DFT results

1. CrCo$_2$Zn$_2$ [I4/mmm, no. 139], neutral vacant Cr site (Va$_{Cr}$), 25-atom cell, from the pure elements: r2SCAN+rVV10 ΔE$_f$ 2.3 eV
2. Zn$_3$Al$_2$S$_5$Se [R3, no. 146], neutral Al antisite on the Zn site (Al$_{Zn}$), 33-atom cell, from the pure elements: HSE06 hybrid DFT (remark: doubtful: it includes the strain energy of another functional's geometry) ΔE$_f$ 1.7 eV
3. Rb$_2$Cu(H$_2$P$_2$O$_7$)$_2$·2H$_2$O [P$\bar{1}$, no. 2], neutral vacant Rb site (Va$_{Rb}$), Rb-rich: r2SCAN meta-GGA ΔE$_f$ 4.9 eV
4. ordered W$_{0.875}$Mo$_{0.125}$ [R$\bar{3}$m, no. 166], neutral vacant Mo site (Va$_{Mo}$), 32-atom cell, Mo-rich: r2SCAN+D3(BJ)+SOC (remark: doubtful: it includes the strain energy of another functional's geometry) ΔE$_f$ 3.7 eV
5. SnGe5Se5Te [P3m1], neutral Ge-on-Te antisite, 48-atom cell, from the pure elements: PET-MAD-S 1.6 (machine-learned potential) (remark: doubtful: it relaxed to a cell whose proportions differ from the given one's by over 8%) ΔE$_f$ 1.4 eV
6. Ag$_2$ZnCl$_4$ [I$\bar{4}$, no. 82], neutral vacant Ag site (Va$_{Ag}$) (site 1 of 2), 35-atom cell, from the pure elements: HSE06 hybrid DFT (remark: doubtful: it includes the strain energy of another functional's geometry) ΔE$_f$ 2.3 eV
7. NiAu$_2$Zn [P4/mmm, no. 123], neutral vacant Zn site (Va$_{Zn}$), 32-atom cell, from the pure elements: r2SCAN meta-GGA ΔE$_f$ 1.2 eV
8. Ba$_2$Pd$_6$BSb [C2/m, no. 12], neutral B antisite on the Pd site (B$_{Pd}$), 30-atom cell, from the pure elements: HSE06 hybrid DFT (remark: doubtful: it includes the strain energy of another functional's geometry) ΔE$_f$ 2.1 eV